Calculated properties

Calculations on monoclinic Sr4PI5 in C2/m with DFT (r2SCAN) yield a net moment per formula unit of 0.00 μB.
With PBEsol+SOC, we obtain for Cu2Sb-type manganese aluminum germanide in P4/nmm a magnetic moment per formula unit of 2.10 μB.
Calculations on tetragonal CrCoAs in P4/nmm with DFT (LDA) (remark: other calculations of this phase find no net moment) yield a net moment of 1.85 μB/formula unit.
With r2SCAN+U, we obtain for Li3Cr2(PO4)2F2 in P-1 a net magnetic moment of 7.00 μB/formula unit.
With hybrid DFT (HSE06), we obtain for trigonal BaMgO2 in P3121 a net magnetisation of 0.00 μB per formula unit.
With DFT (r2SCAN), we obtain for SrZn2As2 in Pnma a total spin moment of 0.00 μB per formula unit.
With r2SCAN+U, we obtain for triclinic Li11Mn2Rh4Ir3O20 in P-1 (remark: the magnetic order is undecided) a total spin moment of 6.0 μB per formula unit.
With DFT (r2SCAN), we obtain for monoclinic V25O32 in C2 a net magnetic moment of 0.00 μB/formula unit.
With r2SCAN+rVV10, we obtain for Li2PdH2 in I4/mmm a total spin moment per formula unit of 0.00 μB.
With r2SCAN+rVV10, we obtain for Pt2CrO7 in Pm (remark: the magnetic order is undecided) a total magnetic moment per formula unit of 0.25 μB.
With DFT (r2SCAN), we obtain for monoclinic Mg3Al2N4 in C2/c a magnetic moment per formula unit of 0.00 μB.
With DFT (LDA), we obtain for ZrNbFe2 in P4/mmm (remark: doubtful; another spin order may be lower) a net moment m per formula unit of 1.02 μB.
Calculations on cubic lanthanum trialuminide (LaAl3) in Pm-3m with DFT (r2SCAN) yield a magnetic moment of 0.00 μB per formula unit.
With DFT-PBEsol, we obtain for monoclinic MnFe3 in P2/m (remark: another spin order may be lower) a magnetic moment of 7.05 μB per formula unit.
Calculations on rhombohedral strontium titanium oxide (SrTiO3) in R-3 with r2SCAN+rVV10 yield a net moment of 0.00 μB/formula unit.
Calculations on orthorhombic MnAlBO4 in Ccc2 with PBE+U yield a magnetic moment of 0.00 μB/formula unit.